Calculations on Y3PdIn5 in P-62m, #189 (-1.5% uniaxial strain along [1-100]) with r2SCAN meta-GGA yield a lattice constant a of 7.376 Å, a cell parameter along the c axis of 4.514 Å, a ρ_calc of 7.326 g cm⁻³, an average nearest-neighbor distance of 2.910 Å, a smallest first-neighbour distance of yttrium of 2.985 Å and a d_max from Y to its first coordination shell of 3.509 Å.